Simulation summary

Task: estimate the r²SCAN+rVV10 result for amorphous Si60La24Al16 oxynitride with 59% N (remark: a learned potential made the glass; this method failed its lab check; its conductivities tend to be low).
Answer: Allen–Feldman κ at 600 K 1.02 W m⁻¹ K⁻¹

Task: estimate the r²SCAN+rVV10 result for amorphous Ge40Si23S37 (remark: a learned potential made the glass; this method failed its lab check; its conductivities tend to be low).
Answer: Allen–Feldman κ at 600 K 0.289 W m⁻¹ K⁻¹

Task: estimate the r²SCAN+rVV10 result for melt-quenched amorphous Si$_{9}$O (ρ = 2.385 g/cm³) (remark: a learned potential made the glass; this method failed its lab check; its conductivities tend to be low).
Answer: Allen–Feldman κ at 600 K 0.791 W m⁻¹ K⁻¹

Task: estimate the r²SCAN+rVV10 result for melt-quenched amorphous Al$_{30}$B$_{7.1}$Si$_{2.4}$O$_{60.5}$ (remark: a learned potential made the glass; this method failed its lab check; its conductivities tend to be low).
Answer: Allen–Feldman κ at 600 K 1.62 W m⁻¹ K⁻¹

Q: What does r²SCAN+rVV10 give for melt-quenched amorphous Si$_{36}$O$_{48}$N$_{16}$ (remark: a learned potential made the glass; the cells have voids; this method failed its lab check; its conductivities tend to be low)?
A: The Allen–Feldman κ at 600 K is 1.18 W m⁻¹ K⁻¹.

Task: estimate the r²SCAN+rVV10 result for melt-quenched amorphous GeTeS (atomic ratio Ge:Te:S = 8:27:65) (remark: a learned potential made the glass; this method failed its lab check; its conductivities tend to be low).
Answer: Allen–Feldman κ at 100 K 0.126 W m⁻¹ K⁻¹, Allen–Feldman κ at 150 K 0.133 W m⁻¹ K⁻¹, Allen–Feldman κ at 200 K 0.136 W m⁻¹ K⁻¹, Allen–Feldman κ at 250 K 0.138 W m⁻¹ K⁻¹, Allen–Feldman κ at 400 K 0.140 W m⁻¹ K⁻¹ and Allen–Feldman κ at 500 K 0.141 W m⁻¹ K⁻¹

Q: What does r²SCAN+rVV10 give for an amorphous solid of 98.0% SnO2, 2.0% Sb2O5 by moles (remark: a learned potential made the glass; this method failed its lab check; its conductivities tend to be low)?
A: The Allen–Feldman κ at 100 K is 0.439 W m⁻¹ K⁻¹, the Allen–Feldman κ at 150 K is 0.590 W m⁻¹ K⁻¹, the Allen–Feldman κ at 200 K is 0.696 W m⁻¹ K⁻¹, the Allen–Feldman κ at 250 K is 0.771 W m⁻¹ K⁻¹, the Allen–Feldman κ at 400 K is 0.889 W m⁻¹ K⁻¹ and the Allen–Feldman κ at 500 K is 0.925 W m⁻¹ K⁻¹.

Task: estimate the r²SCAN+rVV10 result for amorphous 57.5Ta₂O₅-42.5TiO₂ (mol%) (remark: a learned potential made the glass; this method failed its lab check; its conductivities tend to be low).
Answer: Allen–Feldman κ at 600 K 0.910 W m⁻¹ K⁻¹

Task: estimate the r²SCAN+rVV10 result for melt-quenched amorphous GaGeSbTe (atomic ratio Ga:Ge:Sb:Te = 17:6:27:50) (remark: a learned potential made the glass; this method failed its lab check; its conductivities tend to be low).
Answer: Allen–Feldman κ at 600 K 0.149 W m⁻¹ K⁻¹

Q: What does r²SCAN+rVV10 give for melt-quenched amorphous Al$_{20}$Y$_{11.2}$Sc$_{5.2}$La$_{3.6}$O$_{60}$ (remark: a learned potential made the glass; this method failed its lab check; its conductivities tend to be low)?
A: The Allen–Feldman κ at 100 K is 0.450 W m⁻¹ K⁻¹, the Allen–Feldman κ at 150 K is 0.653 W m⁻¹ K⁻¹, the Allen–Feldman κ at 200 K is 0.800 W m⁻¹ K⁻¹, the Allen–Feldman κ at 250 K is 0.904 W m⁻¹ K⁻¹, the Allen–Feldman κ at 400 K is 1.07 W m⁻¹ K⁻¹ and the Allen–Feldman κ at 500 K is 1.13 W m⁻¹ K⁻¹.

Task: estimate the r²SCAN+rVV10 result for melt-quenched amorphous Al$_{23}$Si$_{10.4}$Zr$_{3.7}$O$_{62.8}$ (remark: a learned potential made the glass; this method failed its lab check; its conductivities tend to be low).
Answer: Allen–Feldman κ at 600 K 1.36 W m⁻¹ K⁻¹

Q: What does r²SCAN+rVV10 give for amorphous Si14As9Te71S6 (remark: a learned potential made the glass; this method failed its lab check; its conductivities tend to be low)?
A: The Allen–Feldman κ at 600 K is 0.117 W m⁻¹ K⁻¹.

Q: What does r²SCAN+rVV10 give for amorphous Ge23Sb11Se42S24 (remark: a learned potential made the glass; this method failed its lab check; its conductivities tend to be low)?
A: The Allen–Feldman κ at 100 K is 0.131 W m⁻¹ K⁻¹, the Allen–Feldman κ at 150 K is 0.141 W m⁻¹ K⁻¹, the Allen–Feldman κ at 200 K is 0.146 W m⁻¹ K⁻¹, the Allen–Feldman κ at 250 K is 0.148 W m⁻¹ K⁻¹, the Allen–Feldman κ at 400 K is 0.151 W m⁻¹ K⁻¹ and the Allen–Feldman κ at 500 K is 0.152 W m⁻¹ K⁻¹.

Task: estimate the r²SCAN+rVV10 result for melt-quenched amorphous Si$_{23.8}$Al$_{7.9}$Ca$_{4.3}$O$_{63.9}$ (remark: a learned potential made the glass; the cells have voids; this method failed its lab check; its conductivities tend to be low).
Answer: Allen–Feldman κ at 100 K 0.449 W m⁻¹ K⁻¹, Allen–Feldman κ at 150 K 0.625 W m⁻¹ K⁻¹, Allen–Feldman κ at 200 K 0.747 W m⁻¹ K⁻¹, Allen–Feldman κ at 250 K 0.834 W m⁻¹ K⁻¹, Allen–Feldman κ at 400 K 0.988 W m⁻¹ K⁻¹ and Allen–Feldman κ at 500 K 1.04 W m⁻¹ K⁻¹

Q: What does r²SCAN+rVV10 give for amorphous Pb42Ge25Bi21Nb12 oxide (remark: a learned potential made the glass; this method failed its lab check; its conductivities tend to be low)?
A: The Allen–Feldman κ at 600 K is 0.465 W m⁻¹ K⁻¹.

Q: What does r²SCAN+rVV10 give for melt-quenched amorphous GeSbTeSe (atomic ratio Ge:Sb:Te:Se = 18:34:23:25) (remark: a learned potential made the glass; this method failed its lab check; its conductivities tend to be low)?
A: The Allen–Feldman κ at 600 K is 0.162 W m⁻¹ K⁻¹.

Task: estimate the r²SCAN+rVV10 result for amorphous In47Hf27Sn19W7 oxide (remark: a learned potential made the glass; this method failed its lab check; its conductivities tend to be low).
Answer: Allen–Feldman κ at 600 K 0.875 W m⁻¹ K⁻¹

Task: estimate the r²SCAN+rVV10 result for melt-quenched amorphous Zr$_{17}$Si$_{16.3}$O$_{66.7}$ (remark: a learned potential made the glass; this method failed its lab check; its conductivities tend to be low).
Answer: Allen–Feldman κ at 100 K 0.406 W m⁻¹ K⁻¹, Allen–Feldman κ at 150 K 0.558 W m⁻¹ K⁻¹, Allen–Feldman κ at 200 K 0.665 W m⁻¹ K⁻¹, Allen–Feldman κ at 250 K 0.742 W m⁻¹ K⁻¹, Allen–Feldman κ at 400 K 0.877 W m⁻¹ K⁻¹ and Allen–Feldman κ at 500 K 0.924 W m⁻¹ K⁻¹

Task: estimate the r²SCAN+rVV10 result for melt-quenched amorphous Al$_{2}$MgO$_{4}$ (remark: a learned potential made the glass; this method failed its lab check; its conductivities tend to be low).
Answer: Allen–Feldman κ at 100 K 0.601 W m⁻¹ K⁻¹, Allen–Feldman κ at 150 K 0.938 W m⁻¹ K⁻¹, Allen–Feldman κ at 200 K 1.19 W m⁻¹ K⁻¹, Allen–Feldman κ at 250 K 1.37 W m⁻¹ K⁻¹, Allen–Feldman κ at 400 K 1.66 W m⁻¹ K⁻¹ and Allen–Feldman κ at 500 K 1.75 W m⁻¹ K⁻¹

Task: estimate the r²SCAN+rVV10 result for melt-quenched amorphous Si$_{29.6}$Y$_{5.1}$Al$_{1.8}$O$_{51.4}$N$_{12.1}$ (remark: a learned potential made the glass; this method failed its lab check; its conductivities tend to be low).
Answer: Allen–Feldman κ at 100 K 0.401 W m⁻¹ K⁻¹, Allen–Feldman κ at 150 K 0.577 W m⁻¹ K⁻¹, Allen–Feldman κ at 200 K 0.704 W m⁻¹ K⁻¹, Allen–Feldman κ at 250 K 0.797 W m⁻¹ K⁻¹, Allen–Feldman κ at 400 K 0.966 W m⁻¹ K⁻¹ and Allen–Feldman κ at 500 K 1.03 W m⁻¹ K⁻¹

Q: What does r²SCAN+rVV10 give for melt-quenched amorphous Si$_{23.5}$Y$_{15.1}$O$_{44.8}$N$_{16.6}$ (remark: a learned potential made the glass; this method failed its lab check; its conductivities tend to be low)?
A: The Allen–Feldman κ at 100 K is 0.392 W m⁻¹ K⁻¹, the Allen–Feldman κ at 150 K is 0.541 W m⁻¹ K⁻¹, the Allen–Feldman κ at 200 K is 0.646 W m⁻¹ K⁻¹, the Allen–Feldman κ at 250 K is 0.722 W m⁻¹ K⁻¹, the Allen–Feldman κ at 400 K is 0.855 W m⁻¹ K⁻¹ and the Allen–Feldman κ at 500 K is 0.902 W m⁻¹ K⁻¹.

Task: estimate the r²SCAN+rVV10 result for amorphous Si83Mg17 oxynitride with 67% N (remark: a learned potential made the glass; this method failed its lab check; its conductivities tend to be low).
Answer: Allen–Feldman κ at 600 K 1.54 W m⁻¹ K⁻¹

Q: What does r²SCAN+rVV10 give for melt-quenched amorphous Si$_{23.1}$Ca$_{15.4}$O$_{61.5}$ (remark: a learned potential made the glass; this method failed its lab check; its conductivities tend to be low)?
A: The Allen–Feldman κ at 600 K is 0.961 W m⁻¹ K⁻¹.

Task: estimate the r²SCAN+rVV10 result for amorphous Ge21Si18S61 (remark: a learned potential made the glass; this method failed its lab check; its conductivities tend to be low).
Answer: Allen–Feldman κ at 100 K 0.173 W m⁻¹ K⁻¹, Allen–Feldman κ at 150 K 0.196 W m⁻¹ K⁻¹, Allen–Feldman κ at 200 K 0.208 W m⁻¹ K⁻¹, Allen–Feldman κ at 250 K 0.215 W m⁻¹ K⁻¹, Allen–Feldman κ at 400 K 0.226 W m⁻¹ K⁻¹ and Allen–Feldman κ at 500 K 0.228 W m⁻¹ K⁻¹